Computed values

trigonal calcium beryllium phosphide (CaBe2P2) (space group #164); WC; volume of the unit cell: 78.48 Å³; number of formula units Z: 1; volume per atom: 15.70 Å³
hexagonal tungsten germanide (WGe) (space group #187); PBE; volume of the unit cell: 32.17 Å³; number of formula units Z: 1
tetragonal ordered Mg0.75Zn0.25ZrBi (space group #107); PET-OMAD-S (machine-learned potential); volume of the unit cell (24 atoms): 570.2 Å³
trigonal Hg2Zn4SeTe5 (space group #156); r2SCAN; volume of the unit cell: 355.7 Å³; number of formula units Z: 1
L12 TaIr3; revPBE; volume of the unit cell (4 atoms): 60.92 Å³; volume per atom: 15.23 Å³
tetragonal indium tin selenide (In2SnSe) (space group #122); r²SCAN+rVV10; volume of the unit cell (Z = 4): 521.0 Å³; volume per atom: 32.56 Å³
rhombohedral Tl3AsSe3 (space group #160); r2SCAN; volume of the unit cell (hexagonal axes): 632.0 Å³; number of formula units Z: 3
triclinic Be2AlGaSi2P6 (space group #1); PBEsol; volume of the unit cell: 212.0 Å³; number of formula units Z: 1
ZrNbBSi (space group R3m); PBE; volume of the unit cell (hexagonal axes): 188.4 Å³; number of formula units Z: 3
monoclinic PtCu5 intermetallic (space group #12); SevenNet-0 (machine-learned potential); volume of the unit cell: 151.1 Å³; number of formula units Z: 2
tetragonal GeSi7 (space group #121); LDA; volume of the unit cell: 320.5 Å³; number of formula units Z: 2
rhombohedral lanthanum silver sulfide (LaAg3S3) (space group #148); r2SCAN; volume of the unit cell (hexagonal axes): 963.5 Å³; number of atoms in the cell: 42; volume per atom: 22.94 Å³
tetragonal Zr5Ir3Au7 intermetallic (space group #107); r2SCAN; volume of the unit cell (30 atoms): 544.5 Å³; volume per atom: 18.15 Å³
monoclinic ordered AcLuTe2.5S0.5 (space group #8); r2SCAN; volume of the unit cell (20 atoms): 659.9 Å³
Zr12Co15Al32 (space group R3m); r2SCAN; volume of the unit cell (hexagonal axes): 2620 Å³; number of atoms in the cell: 177; volume per atom: 14.80 Å³
Lu2InS (space group R-3m); PBEsol; volume of the unit cell (hexagonal axes): 267.0 Å³; number of formula units Z: 3; volume per atom: 22.25 Å³
cubic MgTiAuPt intermetallic (space group #216); r²SCAN+SOC; volume of the unit cell: 260.5 Å³; number of formula units Z: 4
TiCoCu (space group Cmcm); r2SCAN; volume of the unit cell: 148.7 Å³; number of formula units Z: 4
D022 Ni3Al; HSE06; volume of the unit cell (8 atoms): 88.01 Å³
tetragonal cadmium zinc telluride (CdZn3Te4) (space group #121); HSE06; volume of the unit cell: 487.4 Å³; number of formula units Z: 2
ZrAgAl (space group P-62m); PET-OMAD-S (machine-learned potential); volume of the unit cell: 164.6 Å³; number of formula units Z: 3
orthorhombic RhSbS3 (space group #62); r2SCAN; volume of the unit cell: 401.4 Å³; number of formula units Z: 4
hexagonal ZrNi2Al3 intermetallic (space group #191); r2SCAN; volume of the unit cell (6 atoms): 87.48 Å³; volume per atom: 14.58 Å³
BaPb4Se5 (space group I4/m); r²SCAN+rVV10; volume of the unit cell (20 atoms): 607.8 Å³